HSE06 with spin–orbit coupling run on Ca2InNbO6 (space group P21/c), electrons finished: Seebeck coefficient at 600 K and a carrier concentration of 1e+18 cm⁻³ = -640 μV K⁻¹, Seebeck coefficient at 600 K and a carrier concentration of 1e+19 cm⁻³ = -443 μV K⁻¹, Seebeck coefficient at 600 K and a carrier concentration of 1e+20 cm⁻³ = -258 μV K⁻¹, Seebeck coefficient at 600 K and a carrier concentration of 1e+21 cm⁻³ = -111 μV K⁻¹
HSE06 run on Bi14Mo5O36 (space group C2), electrons finished: Seebeck coefficient at 600 K and a carrier concentration of 1e+18 cm⁻³ = -685 μV K⁻¹, Seebeck coefficient at 600 K and a carrier concentration of 1e+19 cm⁻³ = -486 μV K⁻¹, Seebeck coefficient at 600 K and a carrier concentration of 1e+20 cm⁻³ = -288 μV K⁻¹, Seebeck coefficient at 600 K and a carrier concentration of 1e+21 cm⁻³ = -93 μV K⁻¹
HSE06 with spin–orbit coupling run on C14H18CdO12S2 (space group P-1), holes (remark: The holes are so heavy that they may hop rather than move in bands, which the calculation assumes) finished: Seebeck coefficient at 600 K and a carrier concentration of 1e+18 cm⁻³ = 736 μV K⁻¹, Seebeck coefficient at 600 K and a carrier concentration of 1e+19 cm⁻³ = 538 μV K⁻¹, Seebeck coefficient at 600 K and a carrier concentration of 1e+20 cm⁻³ = 340 μV K⁻¹, Seebeck coefficient at 600 K and a carrier concentration of 1e+21 cm⁻³ = 141 μV K⁻¹
r²SCAN with spin–orbit coupling run on α-SnS (space group Pnma), electrons (remark: The undoped crystal's own electrons and holes change the coefficient by 10 μV/K or more up to 10¹⁸ per cm³ at 600 K and up to 10¹⁹ at 900 K, and the second set's often at heavier doping and lower temperature too. Those values hang on the gap, and on giving electrons and holes the same relaxation time. r2SCAN usually makes a gap too narrow. HSE06 gives these bands a gap of 0.66 eV) finished: Seebeck coefficient at 600 K and a carrier concentration of 1e+18 cm⁻³ = -397 μV K⁻¹, Seebeck coefficient at 600 K and a carrier concentration of 1e+19 cm⁻³ = -247 μV K⁻¹, Seebeck coefficient at 600 K and a carrier concentration of 1e+20 cm⁻³ = -93 μV K⁻¹
r²SCAN with spin–orbit coupling run on Li2P2S6 (space group C2/m), holes finished: Seebeck coefficient at 600 K and a carrier concentration of 1e+18 cm⁻³ = 700 μV K⁻¹, Seebeck coefficient at 600 K and a carrier concentration of 1e+19 cm⁻³ = 503 μV K⁻¹, Seebeck coefficient at 600 K and a carrier concentration of 1e+20 cm⁻³ = 312 μV K⁻¹, Seebeck coefficient at 600 K and a carrier concentration of 1e+21 cm⁻³ = 146 μV K⁻¹
r²SCAN with spin–orbit coupling run on Pd3PtS4 (space group P42/m), holes (remark: The undoped crystal's own electrons and holes change the coefficient by 10 μV/K or more up to 10¹⁹ per cm³ at 300 K, up to 10²⁰ at 600 K and up to 10²⁰ at 900 K, and the second set's often at heavier doping and lower temperature too. Those values, of which some even have their sign reversed, hang on the gap, and on giving electrons and holes the same relaxation time. r2SCAN usually makes a gap too narrow. HSE06 gives these bands a gap of 0.76 eV) finished: Seebeck coefficient at 600 K and a carrier concentration of 1e+18 cm⁻³ = -11 μV K⁻¹, Seebeck coefficient at 600 K and a carrier concentration of 1e+19 cm⁻³ = 12 μV K⁻¹, Seebeck coefficient at 600 K and a carrier concentration of 1e+20 cm⁻³ = 162 μV K⁻¹, Seebeck coefficient at 600 K and a carrier concentration of 1e+21 cm⁻³ = 89 μV K⁻¹
HSE06 with spin–orbit coupling run on Sn2S3 (space group P21/m), holes finished: Seebeck coefficient at 600 K and a carrier concentration of 1e+18 cm⁻³ = 547 μV K⁻¹, Seebeck coefficient at 600 K and a carrier concentration of 1e+19 cm⁻³ = 352 μV K⁻¹, Seebeck coefficient at 600 K and a carrier concentration of 1e+20 cm⁻³ = 177 μV K⁻¹, Seebeck coefficient at 600 K and a carrier concentration of 1e+21 cm⁻³ = 81 μV K⁻¹
HSE06 with spin–orbit coupling run on K3LiP2O7 (space group C2221), holes (remark: The holes are so heavy that they may hop rather than move in bands, which the calculation assumes) finished: Seebeck coefficient at 600 K and a carrier concentration of 1e+18 cm⁻³ = 820 μV K⁻¹, Seebeck coefficient at 600 K and a carrier concentration of 1e+19 cm⁻³ = 622 μV K⁻¹, Seebeck coefficient at 600 K and a carrier concentration of 1e+20 cm⁻³ = 423 μV K⁻¹, Seebeck coefficient at 600 K and a carrier concentration of 1e+21 cm⁻³ = 224 μV K⁻¹